Simulation summary

Compound  Symmetry  Case  Functional  Result  lab value
Ca2EuCu2O4Cl2  I4/mmm  -  r2SCAN+U  energy above hull 44 meV/atom; states at Fermi level 0.54 per eV per atom; unenhanced Sommerfeld coefficient 14.0 mJ/(mol K²); density 5.03 g/cm³  -
SrPtCd  #62  -  r2SCAN meta-GGA  energy above hull 0.0 meV/atom; cohesive energy 3.60 eV/atom; states at Fermi level 0.34 per eV per atom; unenhanced Sommerfeld coefficient 2.40 mJ/(mol K²); density 9.01 g/cm³; formation energy with spin-orbit coupling -0.713 eV/atom  -
PdPt12In3  P4/mmm  -  r2SCAN meta-GGA  energy above hull 6 meV/atom; cohesive energy 5.30 eV/atom; states at Fermi level 0.89 per eV per atom; unenhanced Sommerfeld coefficient 33.4 mJ/(mol K²); density 18.2 g/cm³; formation energy with spin-orbit coupling -0.304 eV/atom  -
CsCu₂VBr₈  #12  -  r2SCAN+rVV10  energy above hull 97 meV/atom; cohesive energy 3.03 eV/atom; states at Fermi level 0.60 per eV per atom; unenhanced Sommerfeld coefficient 16.9 mJ/(mol K²); density 4.44 g/cm³  -
tungsten dioxide (WO2)  #225  -  r2SCAN+U  isochoric heat capacity (50 K) 5.1 J/(mol K); isochoric heat capacity (100 K) 17.4 J/(mol K); isochoric heat capacity (200 K) 39.0 J/(mol K); isochoric heat capacity (298 K) 52.8 J/(mol K); isochoric heat capacity (600 K) 68.1 J/(mol K); isochoric heat capacity (1000 K) 72.3 J/(mol K)  WO2 (P21/c): heat capacity 56.1 J/(mol K) (298 K)
ThNp₂F₁₁  #72  -  r2SCAN+U  energy above hull 64 meV/atom; states at Fermi level 0.37 per eV per atom; unenhanced Sommerfeld coefficient 12.2 mJ/(mol K²); density 5.94 g/cm³; states at Fermi level with spin-orbit coupling 0.41 per eV per atom  -
HgP₂  #33  -  r2SCAN meta-GGA  lowest optical phonon at the zone centre (negative if imaginary) 41.63 cm⁻¹; mean linear thermal expansion coefficient at 300 K 10.13 10⁻⁶/K; mean Grüneisen parameter at 300 K 1.199; heat capacity at constant pressure at 300 K 66.75 J/(mol K); entropy at 298.15 K 99.00 J/(mol K)  -
FeCo₂InC  #123  -  r2SCAN meta-GGA  energy above hull 222 meV/atom; cohesive energy 4.70 eV/atom; states at Fermi level 0.58 per eV per atom; unenhanced Sommerfeld coefficient 6.90 mJ/(mol K²); density 8.71 g/cm³  -
NdNi₉Si₂  #141  -  r2SCAN meta-GGA  energy above hull 0.0 meV/atom; states at Fermi level 0.59 per eV per atom; unenhanced Sommerfeld coefficient 16.7 mJ/(mol K²); density 8.30 g/cm³  -
ThCd3  P63/mmc  -  r2SCAN meta-GGA  energy above hull 3 meV/atom; cohesive energy 2.47 eV/atom; states at Fermi level 0.46 per eV per atom; unenhanced Sommerfeld coefficient 4.32 mJ/(mol K²); density 9.51 g/cm³; formation energy with spin-orbit coupling -0.189 eV/atom  -
LaTmO₃  #62  -  r2SCAN meta-GGA  vibrational entropy (50 K) 11.5 J/(mol K); vibrational entropy (100 K) 38.0 J/(mol K); vibrational entropy (200 K) 88.0 J/(mol K); vibrational entropy (298 K) 126.5 J/(mol K); vibrational entropy (600 K) 205.5 J/(mol K); vibrational entropy (1000 K) 267.5 J/(mol K)  -
Sr₅In₅Sn  #187  -  r2SCAN meta-GGA  energy above hull 87 meV/atom; cohesive energy 2.76 eV/atom; states at Fermi level 0.44 per eV per atom; unenhanced Sommerfeld coefficient 11.3 mJ/(mol K²); density 5.21 g/cm³; formation energy with spin-orbit coupling -0.563 eV/atom  -
Y₂NiPdAs₂  #26  -  PBEsol+DMFT  electronic heat capacity coefficient γ 2.772 mJ/(mol K²)  -
Hf₂Ni₂Rh₄B  #139  -  r2SCAN meta-GGA  energy above hull 0.0 meV/atom; cohesive energy 6.37 eV/atom; states at Fermi level 0.54 per eV per atom; unenhanced Sommerfeld coefficient 11.34 mJ/(mol K²); density 12.3 g/cm³; formation energy with spin-orbit coupling -0.818 eV/atom  -
LaY₇O₁₂  #24  -  r2SCAN meta-GGA  isochoric heat capacity (50 K) 50 J/(mol K); isochoric heat capacity (100 K) 164 J/(mol K); isochoric heat capacity (200 K) 332 J/(mol K); isochoric heat capacity (298 K) 406 J/(mol K); isochoric heat capacity (600 K) 472 J/(mol K); isochoric heat capacity (1000 K) 490 J/(mol K)  -
AcAg₂F₆  #12  -  r2SCAN meta-GGA  energy above hull 66 meV/atom; cohesive energy 4.29 eV/atom; states at Fermi level 0.32 per eV per atom; unenhanced Sommerfeld coefficient 6.84 mJ/(mol K²); density 6.56 g/cm³; formation energy with spin-orbit coupling -2.670 eV/atom  -
Cs₂CrBr₆  #225  -  r2SCAN+U+rVV10  energy above hull 64 meV/atom; states at Fermi level 1.05 per eV per atom; unenhanced Sommerfeld coefficient 22.23 mJ/(mol K²); density 4.51 g/cm³  -
Rh₃In₂Sn  #164  -  r2SCAN meta-GGA  energy above hull 58 meV/atom; cohesive energy 4.51 eV/atom; states at Fermi level 0.67 per eV per atom; unenhanced Sommerfeld coefficient 9.48 mJ/(mol K²); density 10.95 g/cm³; formation energy with spin-orbit coupling -0.446 eV/atom  -
nickel trialuminide (NiAl3)  #47  -  PET-OMAD-S (machine-learned potential)  lowest optical phonon at the zone centre (negative if imaginary) 156.8 cm⁻¹; mean linear thermal expansion coefficient at 300 K 20.32 10⁻⁶/K; mean Grüneisen parameter at 300 K 2.622; heat capacity at constant pressure at 300 K 93.76 J/(mol K); entropy at 298.15 K 107.08 J/(mol K)  NiAl3 (orthorhombic, Pnma): standard entropy 110.7 J/(mol K) (298 K)
V5Se2S2  C2/m  (001) surface, 6.4 Å film  PBEsol+DMFT  electronic heat capacity coefficient γ 52.470 mJ/(mol K²)  -
LaMnFeGe₂  #119  -  r2SCAN meta-GGA  energy above hull 37 meV/atom; cohesive energy 4.45 eV/atom; states at Fermi level 0.20 per eV per atom; unenhanced Sommerfeld coefficient 2.40 mJ/(mol K²); density 6.93 g/cm³  -
Sc₃RhCo₂Ge₃  #38  -  PBEsol+DMFT  electronic heat capacity coefficient γ 15.246 mJ/(mol K²)  -
Mg₂Nb₂Zr  #139  -  PBEsol+DMFT  electronic heat capacity coefficient γ 12.025 mJ/(mol K²)  -
potassium hexafluorotechnetate(IV) (K2TcF6)  #164  -  r2SCAN meta-GGA  isochoric heat capacity (50 K) 59.4 J/(mol K); isochoric heat capacity (100 K) 117.0 J/(mol K); isochoric heat capacity (200 K) 170.1 J/(mol K); isochoric heat capacity (298 K) 193.5 J/(mol K); isochoric heat capacity (600 K) 215.1 J/(mol K); isochoric heat capacity (1000 K) 221.4 J/(mol K)  -